- Cu2GeSTe2 [Cm, No. 8]: DFT (LDA) theoretical energy band gap 0.00 eV